{"formula": "cadmium yttrium bismuth oxide Cd2YBiO6", "sg": "R3, No. 146", "xc": "vdW-DF3-opt2", "unit cell volume (hexagonal axes) [Å³]": 423.0, "number of formula units Z": 3}